DFT results

| compound | space group | case | method | isomer shift against a source of ¹⁸⁹Ir (Os) [mm/s] |
|---|---|---|---|---|
| gallium osmium oxide (GaOsO4) | #109 | 189Os Mössbauer parameters | DFT (r2SCAN) | -0.09 |
| OsC6N4H8Cl4 | #2 | 189Os Mössbauer parameters | r2SCAN+rVV10 | 0.69 |